{"compound": "Sn4GeTe4Se", "space_group": "#160", "method": "derived from HSE06 and from an estimate of the branch point (r2SCAN+rVV10)", "shifted height of the branch point above the conduction-band bottom [eV]": -0.856}
{"compound": "Fe6Pd12Pt", "space_group": "R-3", "method": "r2SCAN + SOC", "magnetic anisotropy constant [MJ/m³]": 1.26, "magnetic hardness parameter": 1.23, "bound on the energy product [kJ/m³]": 207, "spin magnetisation [T]": 1.02}
{"compound": "RuSe2(100) (Pa-3)/SrS(100) (Fm-3m) stack", "method": "r2SCAN+rVV10 with HSE06 band edges", "valence offset (film less substrate) [eV]": 0.400, "conduction offset (film less substrate) [eV]": -1.79}
{"compound": "C15H16N2O5", "space_group": "#4", "method": "HSE06", "calculated band gap [eV]": 3.6}
{"compound": "NiO(100) (Fm-3m) with a Pt2B(0001) (P63/mmc) overlayer", "method": "r2SCAN+rVV10", "remark": "this method failed a lab check: work of separation", "work of separation [J/m²]": 1.70}
{"compound": "Sc5In2Sb", "space_group": "#140", "method": "r2SCAN", "log moment slope with log volume": -0.34, "hydrostatic bulk modulus [GPa]": 68.2}
{"compound": "TaVPd2Si4", "space_group": "#123", "method": "HSE06", "remark": "without LO-TO splitting", "highest zone-center phonon [cm⁻¹]": 362}
{"compound": "Pd5Cu", "space_group": "#65", "method": "r2SCAN", "elastic constant (C11) [GPa]": 218, "elastic constant (C12) [GPa]": 158, "elastic constant (C13) [GPa]": 163, "elastic constant (C22) [GPa]": 213, "elastic constant (C23) [GPa]": 150, "elastic constant (C33) [GPa]": 218}